Simulation summary

KNaMgZnP2 [Pmm2, No. 25] by AM05 → KNaMg2P2–KNaZn2P2 mixing energy (P4mm endmembers as reference) -3.26 meV atom⁻¹